Computed values

crystal  symmetry  theory  result
Na2S2O6·2H2O  Pnma  r2SCAN  hydrostatic pressure coefficient of the energy gap 107 meV/GPa; calculated V(dE_g/dV) -2.80 eV; calculated rate of change of the minimum vertical gap with the natural logarithm of volume -3.12 eV; bulk modulus B 26.2 GPa
Rb2CuAuO4  Amm2  HSE06+BSE  binding energy of the lowest Q = 0 exciton 2.622 eV